1. Ba2MoO3F4 (Cc), electrons: HSE06 with spin–orbit coupling (PF/τ)_max (300 K) 14 ×10¹⁰ W/(m K² s), (PF/τ)_max (600 K) 25 ×10¹⁰ W/(m K² s), (PF/τ)_max (900 K) 34 ×10¹⁰ W/(m K² s)